First-principles data

With DFT (PBEsol), we obtain for BiRbKCsF6 (#146) a static dielectric constant of 7.7. Calculations on HgNa4P2 (#166) ([0001] axis strained uniaxially by -0.75%) with DFT (PBEsol) (remark: doubtful) yield a static dielectric constant of 9.8. With r2SCAN and r2SCAN+rVV10, we obtain for Bi2Ca2Se5 (#164) a static dielectric constant of 28.3. With hybrid DFT (HSE06), we obtain for ZnIn2Te4 (I-4) a static dielectric constant of 11.0. Calculations on MgIn2O4 (magnesium indium oxide) (#91) with DFT (r2SCAN) yield a static dielectric constant of 10.2. With DFT (PBEsol), we obtain for Li2ThSr2S5 (#12) a static dielectric constant of 14.7. With r2SCAN and r2SCAN+rVV10, we obtain for CuLaSrTe3 (#63) a static dielectric constant of 15.3. Calculations on cubic spinel cadmium indate with DFT (r2SCAN) yield a static dielectric constant of 10.3.